Task: estimate the r2SCAN+rVV10 result for C40H20F10O6 (space group P-1, #2).
Answer: unit cell volume (Z = 1) 769.1 Å³

Task: estimate the DFT-PBEsol result for FeIn3Sc4 (space group P4/mmm, #123).
Answer: unit cell volume (8 atoms) 158.4 Å³

Q: What does PET-MAD-S 1.6 (machine-learned potential) give for Sc2Pb3Ge (space group Pm)?
A: The unit cell volume is 144.8 Å³ and the number of formula units Z is 1.

Q: What does PBE+U give for NiO6Os2 (space group R-3m, #166)?
A: The unit cell volume (hexagonal axes, Z = 9) is 1027 Å³.